Simulation summary

| crystal | space group | functional | N_3d(E<sub>F</sub>) of Mn in states/(eV·Mn atom) | N_3d(E<sub>F</sub>) of Zn in states/(eV·Zn atom) | N_2p(E<sub>F</sub>) of B in states/(eV·B atom) |
|---|---|---|---|---|---|
| orthorhombic MnZnB | No. 63 | r²SCAN | 0.63 | 0.012 | 0.14 |